Simulation summary

[r²SCAN] Ba3ZnPtO6 (space group R-3c): calculated smallest same-k valence-to-conduction gap with SOC = 2.95 eV
[r2SCAN+rVV10] CsTl2LaI6 (space group R3, no. 146): calculated smallest same-k valence-to-conduction gap with SOC = 2.86 eV
[r²SCAN] Li5TaO5 (space group C2/m, no. 12): calculated smallest same-k valence-to-conduction gap with SOC = 4.33 eV
[r²SCAN] Sc3NTe3 (space group P2_1/c, no. 14): calculated smallest same-k valence-to-conduction gap with SOC = 0.70 eV
[r2SCAN+rVV10] Ba5Bi2OTe (space group P4/mmm, no. 123): calculated smallest same-k valence-to-conduction gap with SOC = 0.21 eV
[r2SCAN+rVV10] Ca2SnSe4 (space group Pbam, no. 55): calculated smallest same-k valence-to-conduction gap with SOC = 0.47 eV
[r²SCAN] Na5NpO6 (space group C2/m, no. 12): calculated smallest same-k valence-to-conduction gap with SOC = 1.22 eV
[r²SCAN] KRhPbH6 (space group F-43m, no. 216): calculated smallest same-k valence-to-conduction gap with SOC = 2.26 eV
[r2SCAN+rVV10] Li4Ra3As4 (space group Immm, no. 71): calculated smallest same-k valence-to-conduction gap with SOC = 0.33 eV